When calcite-type FeBO3 (space group R-3c) (temperature: 300) is calculated with Boltzmann equation in r2SCAN+U (remark: without scattering by spins), the mean lattice thermal conductivity in r2SCAN+U at 300 K is 17.0 W/(m K), the lattice thermal conductivity in its worst direction at 300 K by the Boltzmann equation in r2SCAN+U is 15.95 W/(m K) and the ratio of the best direction's lattice thermal conductivity to the worst's at 300 K by the Boltzmann equation in r2SCAN+U is 1.10. When Ni2Ge3O8 (space group R-3m) (temperature: 300) is calculated with Boltzmann equation in r2SCAN+U (remark: without scattering by spins), the mean lattice thermal conductivity in r2SCAN+U at 300 K is 14.55 W/(m K), the lattice thermal conductivity in its worst direction at 300 K by the Boltzmann equation in r2SCAN+U is 7.97 W/(m K) and the ratio of the best direction's lattice thermal conductivity to the worst's at 300 K by the Boltzmann equation in r2SCAN+U is 2.24.